CoPd4Zn (space group P4/mmm) (at 12 GPa) was studied in PBEsol, where its relative volume change equals -5.266 %.

tetragonal HfTiGe2O8 (space group I-4) (at 8 GPa) was studied in r2SCAN, where its relative volume change equals -3.249 %.

Within r2SCAN, tetragonal Ta-Re compound Ta4Re (space group I4/m) (at 15 GPa) is found to have a relative volume change of -5.579 %.

TiSnPtSe6 (space group P312) (at 2 GPa) was studied in r²SCAN+rVV10, where its relative volume change equals -5.825 %.

Within r2SCAN, hexagonal Ca-In-Sn compound CaInSn (space group P6_3/mmc) (at 1.5 GPa) is found to have a relative volume change of -3.274 %.

tetragonal Ir-In compound IrIn6 (space group P4/mmm) (at 2 GPa) was studied in r2SCAN, where its relative volume change equals -3.080 %.

Within HSE06, rhombohedral LaGaO3 (space group R-3c) (at 4.5 GPa) is found to have a relative volume change of -2.234 %.